Computed values

At the r2SCAN level, Ca₂YHfP₄ (space group P2/m, No. 10) shows a n(Y 4d) per atom summed over filled states of 2.0, a n(Hf 5d) per atom summed over filled states of 2.7, a n(P 3p) per atom summed over filled states of 4.2 and a DOS-weighted average of E − EF over occupied P 3p states of -1.65 eV.
According to HSE06, neutral antisite Zr on the Rh sublattice (ZrRh) in Zr₂MoRh (space group P4/mmm, No. 123) (relative to the pure elements, supercell of 32 atoms) (remark: doubtful: it includes the strain energy of another functional's geometry) has an E_form of 2.64 eV.
According to r2SCAN, a (010) thin film of IrAsTe (roughly 12 angstroms thick) has an EA of 4.43 eV.
According to r2SCAN, Gd₅Lu₃O₁₂ (space group I2₁2₁2₁, No. 24) (300 K) has an intragranular κ_lat along the a axis (grain size 100 nm) of 4.9 W/(m K), a lattice thermal conductivity along the b axis within a single 100 nm grain of 5.0 W/(m K) and a κL along c in a single 100 nm grain of 4.8 W/(m K).
According to HSE06, PtScTaO₆ (space group P4₂nm, No. 102) has a theoretical smallest direct gap of 3.07 eV, a theoretical band-gap energy (incl. SOC) of 2.73 eV and a theoretical direct band gap with SOC of 3.04 eV.
At the r2SCAN level, the (210) face of Heusler Co₂MnGe shows a WF of 4.15 eV.
At the r2SCAN level, Zn₂TaN₃ (space group Cmc2₁, No. 36) shows an average phonon frequency of the Zn atoms of 171 1/cm, an average phonon frequency of the Ta atoms of 181 1/cm and an average phonon frequency of the N atoms of 546 1/cm.
At the r2SCAN level, huntite (CaMg₃(CO₃)₄) shows a root-mean-square displacement of Ca along one axis at 298 K of 0.094 Å, a root-mean-square displacement of Mg along one axis at 298 K of 0.080 Å, a root-mean-square displacement of C along one axis at 298 K of 0.078 Å and a root-mean-square displacement of O along one axis at 298 K of 0.102 Å.
At the r2SCAN+rVV10 level, 1T-HfS2 (space group P-3m1) shows an orientation-averaged linear CTE (100 K) of 8.4 ppm/°C, an orientation-averaged linear CTE (200 K) of 11.2 ppm/°C, an orientation-averaged linear CTE (300 K) of 12.1 ppm/°C, an orientation-averaged linear CTE (400 K) of 12.5 ppm/°C, an orientation-averaged linear CTE (500 K) of 12.7 ppm/°C and an orientation-averaged linear CTE (700 K) of 12.8 ppm/°C.
According to r2SCAN with HSE06 band edges, F on O's site in BaSi4O9 (space group P-6c2) (site 6k at 0.4 0.26 0.25, in the growth that favours it most) has a formation energy for EF in the middle of the band gap of 1.74 eV.
At the r2SCAN level, Fe₂Co₄Ge₂C (space group I4/mmm, No. 139) shows a fractional change in magnetic moment per fractional change in volume of 1.09 and an incompressibility K of 186 GPa.
At the r2SCAN shifted to the HSE06 gap level, Na₃Th(CO₃)₄ (space group R32, No. 155) shows a theoretical onset–gap separation (E_onset − E_gap) of 0.01 eV, a photon energy at which the direct absorption coefficient reaches 10 μm⁻¹ of 2.08 eV and a photovoltaic efficiency limit of a 0.5 μm film from direct optical transitions of 15.9 %.
According to r2SCAN with HSE06 band edges, F substituting for O (FO) in CsTa₃O₆(SeO₃)₂ (space group P3̄m1, No. 164) (site multiplicity 6, Wyckoff letter i, coordinates 0.17, 0.83, 0.39) has a (0/+1) level relative to the valence band maximum of 4.13 eV and a (0/+1) level's depth below the conduction band minimum of 0.01 eV.
At the r2SCAN+U level, SrAmVO4 (space group I4mm) shows a density of states at the Fermi level with spin-orbit coupling of 0.60 per eV per atom.
At the r2SCAN + SOC level, p-type transport in Li₅NbO₅ (space group C2/m, No. 12) shows a maximum S²σ/τ at 300 K of 30 ×10¹⁰ W/(m K² s), a maximum S²σ/τ at 600 K of 54 ×10¹⁰ W/(m K² s) and a maximum S²σ/τ at 900 K of 63 ×10¹⁰ W/(m K² s).
At the r2SCAN+rVV10 with HSE06 band edges level, Zr₃GeO₈ (101)/Li₂Te (110) shows a valence band offset Ev(Zr₃GeO₈) − Ev(Li₂Te) of -3.03 eV and a conduction band offset Ec(Zr₃GeO₈) − Ec(Li₂Te) of -0.24 eV.
According to r2SCAN+rVV10, BaAgScTe₃ (space group P2₁/m, No. 11) has a single-crystal elastic constant C11 of 43.9 GPa, a single-crystal elastic constant C12 of 25.8 GPa, a single-crystal elastic constant C13 of 31.8 GPa, a single-crystal elastic constant C22 of 81.3 GPa, a single-crystal elastic constant C23 of 28.1 GPa and a single-crystal elastic constant C33 of 69.5 GPa.
According to MACE-MPA-0 (machine-learned potential), YbCu2Si2 (space group I4/mmm) has a lowest ω_opt(Γ) (< 0 if imaginary) of 101.8 1/cm.
According to r2SCAN+rVV10, Ag₂In₂SiSe₆ (space group Cc, No. 9) has a volumetric mass density of 5.57 g/cm³, an E_hull (compound itself excluded from the hull) of -19 meV per atom and a cohesive energy per atom of 3.48 eV atom⁻¹. When it is measured, the density is 5.5941 g/cm³ (monoclinic, calculated from X-ray cell).
At the r2SCAN with HSE06 band edges level, antisite Cu on the Ge sublattice (CuGe) in CuGePS (space group R3m, No. 160) (growth conditions giving the lowest defect formation energy) (remark: further charges may be stable) shows a defect formation energy ΔHD,q (q = 0, EF = EV) of 1.59 eV, a defect formation energy ΔHD,q (q = -1, EF = EV) of 1.64 eV, a defect formation energy ΔHD,q (q = -2, EF = EV) of 1.86 eV and a defect formation energy ΔHD,q (q = -3, EF = EV) of 2.46 eV.
At the HSE06 level, ZnHfN₂ (space group P3m1, No. 156) shows a theoretical band-gap energy of 3.36 eV.
At the r2SCAN level, NdNi₄Cd (space group F4̄3m, No. 216) shows a n(Nd 5d) per atom summed over filled states of 2.9, a DOS-weighted average of E − EF over occupied Nd 5d states of -2.65 eV, a n(Ni 3d) per atom summed over filled states of 8.9, a DOS-weighted average of E − EF over occupied Ni 3d states of -1.64 eV, a n(Cd 4d) per atom summed over filled states of 9.9 and a DOS-weighted average of E − EF over occupied Cd 4d states of -9.11 eV.
At the r2SCAN with HSE06 band edges level, N substituting for O (NO) in PZT 50/50 (Pb₂ZrTiO₆) (space group P4mm, No. 99) (4d site at (0.26, 0.26, 0.35)) shows a zero-phonon transition energy for electron capture by the q = 0 defect of 2.66 eV.
According to PBEsol, Zr substituting for Ca in CaIrInGa2Al (space group Pmma) (1 in 4) has a near-Fermi-level density of states (DOS, window half-width ≈ 0.4 eV) of 0.231 states/eV per atom.